r2SCAN+U run on Co1 F4 Sn1 (space group #2) finished: splitting between the top valence band and the next same-spin band = 0.03 eV
r2SCAN+rVV10 run on Br6 Pb1 U1 (space group #15) finished: splitting between the top valence band and the next same-spin band = 0.00 eV, absolute energy difference between the majority- and minority-spin VBMs = 1.10 eV
r2SCAN+U run on C2 K2 Mn1 O6 (space group #166) finished: splitting between the top valence band and the next same-spin band = 0.30 eV
r²SCAN run on Ba2Ag5CmS6 (space group C2/m) finished: splitting between the top valence band and the next same-spin band = 0.26 eV
r²SCAN run on K3LiIrO4 (space group C2/c) finished: splitting between the top valence band and the next same-spin band = 0.00 eV
r²SCAN run on Cu1 Mg14 O16 Zn1 (space group #123) finished: splitting between the top valence band and the next same-spin band = 0.62 eV
r2SCAN+U run on C2 Fe1 O6 Tl1 (space group #148) finished: splitting between the top valence band and the next same-spin band = 0.00 eV
r2SCAN+U run on Mg1 O2 V1 (space group #227) finished: splitting between the top valence band and the next same-spin band = 0.03 eV
r2SCAN+rVV10 run on Co1 Fr2 S2 (space group #72) finished: splitting between the top valence band and the next same-spin band = 0.00 eV
r2SCAN+rVV10 run on Cl6 Cs2 Hg2 U1 (space group #12) finished: splitting between the top valence band and the next same-spin band = 0.01 eV, absolute energy difference between the majority- and minority-spin VBMs = 0.82 eV
r2SCAN+U run on F6 Mn1 V1 (space group #2) finished: splitting between the top valence band and the next same-spin band = 0.04 eV
r2SCAN+U run on Cr1 O6 Pt1 Sb1 (space group #102) finished: splitting between the top valence band and the next same-spin band = 0.00 eV